First-principles data

At the PBE level, cubic barium calcium titanium oxide (BaCaTi2O6) (space group Fm-3m, #225) shows a unit cell volume (40 atoms) of 498.5 Å³ and a volume per atom of 12.46 Å³.

At the HSE06 level, orthorhombic ZnSnAsP (space group I2_12_12_1, #24) shows a unit cell volume (16 atoms) of 384.6 Å³.

According to r2SCAN+rVV10, orthorhombic sodium aluminum fluoride (NaAlF4) (space group Cmcm, #63) has a unit cell volume (Z = 4) of 279.8 Å³.

At the PBEsol level, BaPtSnGe2 (space group Fmm2) shows a unit cell volume of 458.1 Å³ and a number of atoms in the cell of 20.

At the rev-vdW-DF2 level, trigonal yttrium hafnium nitride (YHf2N3) (space group P-3m1, #164) shows a unit cell volume (6 atoms) of 74.01 Å³.

At the r²SCAN level, Sr2In5Al (space group P4/mmm) shows a unit cell volume (8 atoms) of 217.4 Å³.

According to HSEsol, monoclinic Sr2Cu2Cr2TeS5 (space group Pm, #6) has a unit cell volume (12 atoms) of 240.3 Å³ and a volume per atom of 20.03 Å³.

According to r2SCAN+D3(BJ), monoclinic P2SSe2 (space group C2/m, #12) has a unit cell volume of 440.7 Å³ and a number of atoms in the cell of 20.

At the PET-MAD-S 1.6 (machine-learned potential) level, rhombohedral CaZnSSe (space group R3m, #160) shows a unit cell volume (hexagonal axes, Z = 3) of 322.3 Å³ and a volume per atom of 26.86 Å³.

According to PBE, tetragonal lithium rhodium silicide (LiRh2Si2) (space group P4/mbm, #127) has a unit cell volume of 136.4 Å³ and a number of formula units Z of 2.

At the r2SCAN+U level, hexagonal manganese oxide (MnO) (space group P-6m2, #187) shows a unit cell volume (20 atoms) of 220.0 Å³ and a volume per atom of 11.00 Å³.

According to r²SCAN, tetragonal manganese titanium nitride (Mn3Ti5N5) (space group P4/mmm, #123) has a unit cell volume of 136.2 Å³ and a number of atoms in the cell of 13.

At the PET-OMat-S (machine-learned potential) level, orthorhombic W-Mn-Zn compound WMnZn (space group Ama2, #40) shows a unit cell volume (Z = 8) of 321.5 Å³.

According to r2SCAN+rVV10, Bi4As2Se3 (space group P-3m1) has a unit cell volume of 251.9 Å³ and a number of atoms in the cell of 9.

According to HSE12s, SrCu4As2 (space group R-3m) has a unit cell volume (hexagonal axes, Z = 3) of 364.4 Å³.

At the rVV10 level, monoclinic AgGeSeS2 (space group C2/m, #12) shows a unit cell volume of 476.0 Å³ and a number of formula units Z of 4.

According to rigid-ion Morse (force field), orthorhombic zirconium titanium oxide (ZrTiO4) (space group Cmmm, #65) has a unit cell volume of 139.4 Å³ and a number of atoms in the cell of 12.

According to r²SCAN, Ti3In (space group P21/m) has a unit cell volume of 292.8 Å³ and a number of formula units Z of 4.

According to HSE06, tetragonal KTlH2F4 (space group I422, #97) has a unit cell volume of 242.1 Å³ and a number of formula units Z of 2.

According to r²SCAN, orthorhombic Ca-Pd-Ag compound CaPdAg (space group Pnma, #62) has a unit cell volume of 253.2 Å³ and a number of formula units Z of 4.

According to LDA, tetragonal Hf-Mo-Ga compound HfMoGa (space group I4mm, #107) has a unit cell volume (Z = 2) of 98.32 Å³ and a volume per atom of 16.39 Å³.

According to MACE-MPA-0 (machine-learned potential), tetragonal tantalum vanadium oxide (TaVO5) (space group I4mm, #107) has a unit cell volume (Z = 2) of 246.0 Å³.

According to HSE06, tetragonal barium calcium telluride (BaCaTe4) (space group P4/nbm, #125) has a unit cell volume of 420.3 Å³ and a number of formula units Z of 2.

At the r2SCANh level, NaCuTiS3 (space group Pnma) shows a unit cell volume of 439.7 Å³, a number of formula units Z of 4 and a volume per atom of 18.32 Å³.

According to MACE-MPA-0+D3(BJ) (machine-learned potential), trigonal In5Ga3Se7S (space group P3m1, #156) has a unit cell volume of 445.4 Å³ and a number of atoms in the cell of 16.

According to PBEsol, orthorhombic SbAlPAs (space group Pmm2, #25) has a unit cell volume of 84.80 Å³, a number of formula units Z of 1 and a volume per atom of 21.20 Å³.

At the MACE-MPA-0 (machine-learned potential) level, rhombohedral scandium oxide (Sc2O3) (space group R-3c, #167) shows a unit cell volume (hexagonal axes, 30 atoms) of 358.6 Å³ and a volume per atom of 11.95 Å³.

According to PBEsol, rhombohedral Mo-Ag compound MoAg (space group R-3m, #166) has a unit cell volume (hexagonal axes, 6 atoms) of 94.91 Å³ and a volume per atom of 15.82 Å³.

At the MACE-MPA-0 (machine-learned potential) level, Ba2Ir2Al7In (space group P2/m) shows a unit cell volume of 269.8 Å³, a number of formula units Z of 1 and a volume per atom of 22.48 Å³.

At the r2SCAN+rVV10 level, orthorhombic barium iron selenide (Ba2FeSe3) (space group Pnma, #62) shows a unit cell volume of 704.4 Å³ and a number of atoms in the cell of 24.

At the PET-OMat-S (machine-learned potential) level, tetragonal PtNiGeSi (space group P4mm, #99) shows a unit cell volume (Z = 1) of 56.77 Å³.

According to HSE06, sulvanite-type Cu3TaS4 has a unit cell volume of 173.4 Å³, a number of formula units Z of 1 and a volume per atom of 21.68 Å³.